Calculated properties

monoclinic Sn₅Te₇ in C2/m, no. 12, interstitial N / r²SCAN+rVV10 / binding energy of one added N atom -1.85 eV / volume that one added N atom takes up 9.3 Å³ / change of the cell's net moment with one N atom added 0.00 μB